Simulation summary

ThPtSn(100) slab (F-43m), terminated by a half layer of Pt over ThSn, from the bulk band edges by DFT-HSE06 => surface ionization energy 4.38 eV
ordered ZnSe0.25Te0.5S0.25 (Cm) by optB88-vdW => calculated band gap 0.98 eV
GaP (110) [F-43m]/AlGaAs2 (100) [P-4m2] [zincblende (110)] heterostructure, fit 3 by r²SCAN+rVV10 with HSE06 band edges (remark: this method missed its lab check) => valence offset (film less substrate) -0.22 eV, conduction offset (film less substrate) 0.25 eV
Y2Ti(AsF6)4F6 (C2/m) by DFT-r2SCAN => energy above competing phases 8 meV/atom
glassy Al25Hf12.5O62.5, Co-on-Al substitution (CoAl), mean over sites, Fermi level at the valence band's top, against fcc Co and fcc Al by DFT-r2SCAN (remark: the same calculation in HSE06 failed its lab check; a learned potential made the glass) => formation energy (charge +1) 5.03 eV, formation energy (charge 0) 5.42 eV, formation energy (charge -1) 7.41 eV, formation energy (charge -2) 11.56 eV
ordered W0.5Mo0.5S2 (Amm2), W-site vacancy (VW) by r²SCAN+rVV10 with HSE06 band edges (remark: further charges may be stable) => unpaired electrons (charge 0) 0.00, unpaired electrons (charge -1) 1, unpaired electrons (charge -2) 2, unpaired electrons (charge -3) 1
Zr2PdSb3 (P-4m2), +3% biaxial strain in the (001) plane by DFT-r2SCAN => lowest optical phonon at the zone centre (negative if imaginary) 52.76 cm⁻¹
glassy Sb20As10Se53Te17 by r²SCAN+rVV10 (remark: a learned potential made the glass; this method failed its lab check; its conductivities tend to be low) => Allen-Feldman thermal conductivity (600 K) 0.154 W/(m K)
crystalline TaN on amorphous HfO2 by DFT-r2SCAN (remark: a learned potential made the glass) => work function of the parted electrode 5.012 eV, unrelaxed work of separation 1.238 J/m²
MnIn2SnO6 (R-3) by r²SCAN+U shifted to the HSE06 gap => calculated onset above band gap 0.92 eV, onset of direct absorption at 10 per μm 4.14 eV, direct absorption at 589 nm 0.35 per μm, efficiency of an ideal solar cell 0.5 μm thick by direct absorption 11.0 %
Cu4Sn2S2Te3Se (P1) by MACE-MPA-0 (machine-learned potential) => energy of formation -0.22 eV/atom
silver hexafluoroantimonate (AgSbF6) (Ia-3), S-on-F substitution (SF) by r²SCAN with HSE06 band edges (remark: further charges may be stable) => zero phonon line (hole capture at charge -1) 2.26 eV